r2SCAN+rVV10 run on Pb2NaIO6 [P2_1/c] finished: formation energy = -1.13 eV/atom
PET-MAD-S 1.6 (machine-learned potential) run on InSc2N3 [P-3m1] finished: formation energy = -1.46 eV/atom
DFT-r2SCAN run on BeMgSrSb2 [P3m1] finished: formation energy = -0.60 eV/atom
DFT-r2SCAN run on PtBeSi [F-43m] finished: formation energy = -0.51 eV/atom